Computed values

DFT-r2SCAN predicts that Ca$_{5}$YPt$_{6}$ in Cmmm, no. 65 has a permittivity at 633 nm (ε1) of -17 and a permittivity at 633 nm (ε2) of 13.
r2SCAN+U gives CoPtTeO$_{6}$ in P4$_{2}$nm, no. 102 a Curie Weiss temperature of -51 K.
DFT-r2SCAN predicts that La$_{6}$Sn$_{2}$C in Fm$\bar{3}$m, no. 225 has an electrons outside the atoms per formula unit of 0.03.
DFT-r2SCAN predicts that Nb$_{3}$VMo in C2/m, no. 12 (remark: metallic, and in good metals electrons carry most of the heat) has a bulk over shear modulus of 2.98, a longitudinal sound speed of 5.47 km/s, a transverse sound speed of 2.63 km/s, a mean sound speed of 2.96 km/s, a Debye temperature of 344 K and a minimum lattice thermal conductivity of 0.91 W/(m K).